First-principles data

GGA-PBE gives Sn2Si2GeC3 in Cm a unit-cell volume (16 atoms) of 259.1 Å³ and a volume per atom of 16.19 Å³.
LDA predicts that wurtzite CdO in #186 has a unit-cell volume of 63.27 Å³ and a number of atoms in the cell of 4.
r²SCAN predicts that PmHg7 in #225 has a unit-cell volume of 819.2 Å³ and a number of formula units Z of 4.
LDA gives Y3Cu4Si2 in C2/m a unit-cell volume (Z = 2) of 313.1 Å³ and a volume per atom of 17.40 Å³.
r2SCAN-L gives Cs2Hg6S7 in #102 a unit-cell volume (30 atoms) of 851.7 Å³.
RPBE predicts that Sc2O2Se in #139 has a unit-cell volume (10 atoms) of 155.4 Å³ and a volume per atom of 15.54 Å³.
LDA predicts that Mg3Sc3Zn2Al in P-62m has a unit-cell volume of 169.1 Å³ and a number of atoms in the cell of 9.
r²SCAN gives Ga5AlSn in P4/mmm a unit-cell volume (Z = 1) of 138.7 Å³.
PET-MAD-S 1.6 (machine-learned potential) gives In3Al3As4P2 in Cm a unit-cell volume of 592.3 Å³ and a number of formula units Z of 2.
HSE06 predicts that Ca9Sc2O12 in #63 has a unit-cell volume (Z = 4) of 1215 Å³.
SevenNet-0+D3(BJ) (machine-learned potential) gives Hf2Zr3O10 in #166 a unit-cell volume (hexagonal axes) of 495.2 Å³ and a number of formula units Z of 3.
r²SCAN predicts that Hf5CuSn3 in P63/mcm has a unit-cell volume (18 atoms) of 365.4 Å³.